Formula & Space group & System & Theory & Volume per atom [Å³/atom] \\
\hline
Li2Ti3NbO8 & P4332 & - & PBEsol & 11 \\
Ga$_2$BN$_2$P & Imm2, orthorhombic & uniaxially strained by +2% along [001] & PBEsol & 12 \\
Ni$_8$Pt$_6$Cu intermetallic & P-1, triclinic & - & r²SCAN & 13 \\
francium barium strontium fluoride Fr$_2$BaSrF$_6$ & Fm-3m, cubic & +2% (111) biaxial strain & r²SCAN+D3(BJ) & 24 \\
Al$_2$Te$_3$ (aluminum telluride) & Pmmn, orthorhombic & - & optB86b-vdW & 33 \\
C$_2$H$_6$Te$_2$ & C2/c, monoclinic & - & r²SCAN+rVV10 & 14 \\
FeCuC5N6O & I4mm & -1.2% biaxial strain in the (001) plane & HSE06 & 19 \\
CrRh$_4$CuGa$_2$ intermetallic & P4/mmm, tetragonal & - & PBEsol & 13 \\